Computed values

crystal & symmetry & case & theory & result \\
\hline
AgNiFeF$_{6}$ & No. 163 & - & r²SCAN+U & calculated bandgap 1.8 eV \\
Ba$_{2}$Ag & No. 166 & - & OFR2 & calculated bandgap 0.0 eV \\
Bi$_{6}$TaO$_{12}$ & No. 148 & - & r2SCAN meta-GGA & bulk modulus K 76 GPa \\
4H-germanium & - & $\mathrm{Ga_{Ge}}$ center, site 4f at 1/3 2/3 0.16, in the growth that favours it most & r²SCAN with HSE06 band edges & E$_{form}$ (E$_{F}$ at midgap) -0.20 eV \\
Ca$_{2}$AsPO$_{7}$ & No. 8 & - & r2SCAN meta-GGA & elastic stiffness C11 161 GPa; elastic stiffness C12 42.5 GPa; elastic stiffness C13 59.0 GPa; elastic stiffness C22 131 GPa; elastic stiffness C23 80.4 GPa; elastic stiffness C33 127 GPa \\
IrTeSe & No. 62 & - & r²SCAN+rVV10 & bulk modulus K 104 GPa \\
Ag$_{5}$Al$_{2}$ & No. 2 & - & PET-OMat-S (machine-learned potential) & G$_{H}$ 20.42 GPa; polycrystalline Young's modulus (Hill) 57.09 GPa; ν (Hill average) 0.398; isotropic aggregate V$_{P}$ 3.820 km/s; shear sound speed (polycrystalline) 1.574 km/s; θ$_{D}$ from elastic constants 205.9 K \\
InGa$_{6}$N$_{7}$ & No. 119 & temperature: 300 & Boltzmann equation in the hybrid HSE06 & average lattice thermal conductivity at room temperature (HSE06) 96.3 W/(m·K); LTC in the most thermally resistive direction at room temperature from the phonon Boltzmann equation at the HSE06 level 63.95 W/(m·K); highest-to-lowest directional ratio of lattice thermal conductivity κ$_{l}$ at room temperature obtained by solving the BTE with HSE06 1.76; mean frequency-normalised phonon linewidth at room temperature from HSE06 Boltzmann transport 0.20 %; wave-like tunneling fraction of κ$_{L}$ at room temperature from the Boltzmann transport equation with HSE06 0.24 % \\